Computed values

Within RPBE, the Cu4InZr (111) surface (space group F-43m) is found to have an adsorption energy of H by RPBE of -0.43 eV, an adsorption energy of CH3 by RPBE of 1.02 eV and an adsorption energy of H less that of CH3 by RPBE of -1.46 eV.
Within RPBE, the As2CoNi (10-10) surface (space group P-3m1) is found to have an adsorption energy of H by RPBE of 0.05 eV.
the AsNp (100) surface (space group Fm-3m) was studied in RPBE, where its adsorption energy of H by RPBE equals 0.85 eV, its adsorption energy of CO by RPBE equals -0.85 eV and its adsorption energy of H less that of CO by RPBE equals 1.70 eV.
the C2NdNi (111) surface (space group Amm2) was studied in RPBE, where its adsorption energy of H by RPBE equals -1.12 eV, its adsorption energy of N by RPBE equals -0.65 eV and its adsorption energy of H less that of N by RPBE equals -0.48 eV.
Within RPBE, the Ge2PtRh (100) surface (space group P2_1/c) is found to have an adsorption energy of H by RPBE of -0.08 eV, an adsorption energy of CO by RPBE of -0.44 eV and an adsorption energy of H less that of CO by RPBE of 0.36 eV.
Within RPBE, the (10-10) surface of TiMnAs2 (space group P-3m1) is found to have an adsorption energy of H by RPBE of 0.00 eV.
Within RPBE, the L12 CoPt3 (111) surface is found to have an adsorption energy of H by RPBE of -0.28 eV, an adsorption energy of S by RPBE of -1.26 eV and an adsorption energy of H less that of S by RPBE of 0.98 eV.
the CuFe3Pd2Sb3 (001) surface (space group Cmme) was studied in RPBE, where its adsorption energy of H by RPBE equals 0.60 eV, its adsorption energy of CO by RPBE equals -0.50 eV and its adsorption energy of H less that of CO by RPBE equals 1.10 eV.